Calculated properties

| Formula | Symmetry | Functional | Remark | Result |
|---|---|---|---|---|
| NSe2 | P1 | r²SCAN and r²SCAN+rVV10 | signs depend on the cell's orientation | Pockels tensor component r12 (electronic part) 10.8 pm/V; Pockels tensor component r22 (electronic part) 5.61 pm/V; Pockels tensor component r61 (electronic part) 6.25 pm/V; Pockels tensor component r32 (electronic part) 2.76 pm/V; Pockels tensor component r52 (electronic part) -2.02 pm/V; Pockels tensor component r63 (electronic part) -0.68 pm/V |
| BiAuSeS | R3m | r²SCAN and r²SCAN+rVV10 | signs depend on the cell's orientation | Pockels tensor component r22 (electronic part) 0.60 pm/V; Pockels tensor component r13 (electronic part) 0.06 pm/V; Pockels tensor component r33 (electronic part) 0.04 pm/V; Pockels tensor component r51 (electronic part) 0.06 pm/V |
| Ba2GeS5 | Cm | r²SCAN and r²SCAN+rVV10 | signs depend on the cell's orientation | Pockels tensor component r33 (electronic part) 3.83 pm/V; Pockels tensor component r62 (electronic part) 2.30 pm/V; Pockels tensor component r21 (electronic part) 2.20 pm/V; Pockels tensor component r11 (electronic part) 0.32 pm/V; Pockels tensor component r13 (electronic part) -0.07 pm/V; Pockels tensor component r23 (electronic part) -0.35 pm/V |
| BaSr3Sb2O | I4mm | r²SCAN and r²SCAN+rVV10 | signs depend on the cell's orientation | Pockels tensor component r33 (electronic part) 1.14 pm/V; Pockels tensor component r13 (electronic part) -0.91 pm/V; Pockels tensor component r51 (electronic part) -0.98 pm/V |
| gallium(II) selenide | P-6m2 | r²SCAN and r²SCAN+rVV10 | signs depend on the cell's orientation | Pockels tensor component r22 (electronic part) 2.21 pm/V |
| barium titanium oxide (Ba4Ti3O10) | Fmm2 | r²SCAN | signs depend on the cell's orientation | Pockels tensor component r33 (electronic part) -2.22 pm/V; Pockels tensor component r51 (electronic part) -0.47 pm/V; Pockels tensor component r13 (electronic part) -0.45 pm/V; Pockels tensor component r42 (electronic part) -1.08 pm/V; Pockels tensor component r23 (electronic part) -1.02 pm/V |
| BaGeB2S6 | P1 | r²SCAN | signs depend on the cell's orientation | Pockels tensor component r22 (electronic part) -3.16 pm/V; Pockels tensor component r31 (electronic part) 1.85 pm/V; Pockels tensor component r53 (electronic part) 1.96 pm/V; Pockels tensor component r11 (electronic part) -1.74 pm/V; Pockels tensor component r12 (electronic part) 1.31 pm/V; Pockels tensor component r61 (electronic part) 1.33 pm/V |